DFT results

Formula  Space group  Functional  C$_{abs}$/V of a small sphere in water (400–700 nm) [μm²/μm³]  C$_{abs}$/V of a small sphere in water (700–1350 nm) [μm²/μm³]
BiPd$_{2}$La  P6$_{3}$/mmc, No. 194  DFT (r2SCAN)  15  9.7
Nb6Mo5Cu  Immm  DFT (r2SCAN)  11  2.9
C14 HfAl2  P63/mmc  DFT (r2SCAN)  10  3.9
InLa$_{8}$  C2/m, No. 12  DFT (r2SCAN)  14  3.4
GaInZn  C2/m, No. 12  DFT (r2SCAN)  4.6  1.5
Y$_{6}$GeC$_{2}$S$_{3}$  C2/m, No. 12  DFT (r2SCAN)  14  6.1
TaCo  Pnma  DFT (r2SCAN)  9.3  3.3
HfMgSc$_{2}$N  P4/mmm, No. 123  DFT (r2SCAN)  17  5.6
Hf3ZrCu2  P4mm  DFT (r2SCAN)  12  5.0
Nb$_{11}$Hf  Cmmm, No. 65  DFT (r2SCAN)  14  3.8
Al$_{3}$Cu$_{2}$Ni  P4/mmm, No. 123  DFT (r2SCAN)  13  4.7
Y$_{5}$AsP$_{4}$  Immm, No. 71  DFT (r2SCAN)  12  4.0
Sc3P2S  Immm  DFT (r2SCAN)  12  15
Bi$_{2}$SnIn$_{3}$Ca$_{3}$  P-62m, No. 189  r2SCAN+rVV10  14  6.8
RhSrO$_{3}$  I4/mcm, No. 140  DFT (r2SCAN)  28  7.9
Sr2ZnAl  Amm2  DFT (r2SCAN)  27  9.0